Computed values

[DFT (PBEsol)] Ba2AuCu in Amm2 (remark: without LO-TO splitting): highest-frequency Γ mode without LO–TO splitting = 123 cm-1
[DFT (r2SCAN)] TaAg₃Ca₂O₆ in C2/m (remark: without LO-TO splitting): highest-frequency Γ mode without LO–TO splitting = 743 cm-1
[PBEsol+U] Ga₂CuAgO₄ in P-6m2, pressure: 1.5 GPa (remark: without LO-TO splitting): highest-frequency Γ mode without LO–TO splitting = 726 cm-1
[SevenNet-0 (machine-learned potential)] MnSr₂O₃ in Immm, +0.5% strain applied along the [010] axis (remark: without LO-TO splitting): highest-frequency Γ mode without LO–TO splitting = 425 cm-1